r²SCAN predicts that rhombohedral sodium cerium terbium sulfide (Na₄Ce₃TbS₈) (No. 166) has a local magnetic moment on Ce excluding the Tb 4f moments of 0.99 μB.